First-principles data

## TlGeVCl6 (space group P312), neutral O interstitial, 27-atom cell
HSE06 results
remark: doubtful
calculated width of the largest electronic gap close to E_F: 0.877 eV